Computed values

* V<sub>6</sub>PtMg (Pm-3, No. 200): MACE-MPA-0 (machine-learned potential) unit cell volume 115.0 Å³, number of formula units Z 1
* ordered In<sub>0.625</sub>Ga<sub>0.375</sub>N (C2/m, No. 12): r²SCAN cell volume 365.5 Å³, number of atoms in the cell 32, volume per atom 11.42 Å³
* La2Al3Si (Pmm2): HISS unit cell volume (6 atoms) 144.4 Å³
* LiTiNSe (Pmmn, No. 59): r2SCAN+rVV10 cell volume (8 atoms) 114.2 Å³
* Hf2CSe (P63/mmc): r²SCAN unit cell volume (Z = 2) 126.9 Å³, volume per atom 15.86 Å³
* TlSbTe<sub>2</sub> (P6<sub>3</sub>/mmc, No. 194): r²SCAN cell volume (8 atoms) 278.3 Å³, volume per atom 34.79 Å³
* NaTlCa2Cl8 (P2/m): r2SCAN+rVV10 conventional cell volume 319.2 Å³, number of formula units Z 1, volume per atom 26.60 Å³
* TiGeO3 (R-3): r2SCAN+U+rVV10 unit cell volume (hexagonal axes, Z = 6) 414.9 Å³, volume per atom 13.83 Å³
* BaPd<sub>2</sub>CSe (P4mm, No. 99): LDA volume of the conventional unit cell 91.69 Å³, number of formula units Z 1
* NaAuSb (P63/mmc): r²SCAN volume of the conventional unit cell (6 atoms) 150.4 Å³
* rocksalt MgSe (Fm-3m, No. 225): PBEsol+D3(BJ) unit cell volume (8 atoms) 155.3 Å³
* Pt<sub>2</sub>AgNiSi<sub>4</sub> (Pm, No. 6): PBE cell volume V (8 atoms) 121.0 Å³, volume per atom 15.13 Å³
* Ba2SrMg (F-43m): HSE06 unit cell volume 776.4 Å³, number of formula units Z 4
* ordered Hf<sub>0.5</sub>Zr<sub>0.5</sub>O<sub>2</sub> (P2<sub>1</sub>, No. 4): PET-MAD-S 1.6 (machine-learned potential) unit cell volume 140.3 Å³, number of atoms in the cell 12
* Ta<sub>2</sub>Nb<sub>3</sub>VN<sub>6</sub> (P3, No. 143): SCAN unit-cell volume 132.2 Å³, number of atoms in the cell 12
* Ba<sub>4</sub>CaMg (P4/mmm, No. 123): r²SCAN cell volume 328.0 Å³, number of formula units Z 1, volume per atom 54.66 Å³